With DFT-r2SCAN, we obtain for Sc$_4$AsP$_3$ in Cmmm a states at the Fermi level of 0.11 per eV per atom. With r²SCAN+rVV10, we obtain for PtSe$_2$ (0001) grown on Mo$_5$Si$_3$ (110) a work of separation of 1.63 J/m², a shortest distance across of 2.42 Å and a contact potential of 0.39 eV. With DFT-r2SCAN, we obtain for Sr3Th3UN8 in R-3m a quadrupole coupling size (Th) of 3946 MHz, a highest NQR line (Th) of 1137 MHz, a field gradient Vzz (U) of 52.6 ×10²¹ V/m² and a field gradient's asymmetry (U) of 0.00. With DFT-HSE06, we obtain for a vacancy of Si next to interstitial O in β-Si3N4 in P63/m (remark: v_Si–O_i can rearrange into a lower defect; v_Si can rearrange into a lower defect) a binding energy (positive if they attract) (Fermi level at the valence band's top) of 4.51 eV. Calculations on ZnTi$_2$ZrN in P4/mmm with DFT-r2SCAN yield an electrons per atom (filled shells, N 2p) of 4.1 and a band centre from the Fermi level (filled shells, N 2p) of -5.39 eV. Calculations on Pd$_2$Si (10$\bar{1}$0) grown on TaSi$_2$ (10$\bar{1}$0) with r²SCAN+rVV10 yield a work of separation of 3.34 J/m², a shortest distance across of 2.29 Å and a contact potential of 0.95 eV. Calculations on SrBi2Al2O7 in R32 with DFT-r2SCAN yield a hole mass (in the ab plane) of 17 m_e and a hole mass (along c) of 8.3 m_e. Calculations on CrPdPt6 in P4/mmm with DFT-r2SCAN yield a nearest neighbours (Cr–Pt) of 2.73 Å, a nearest neighbours (Pt–Pt) of 2.73 Å and a nearest neighbours (Pd–Pt) of 2.76 Å.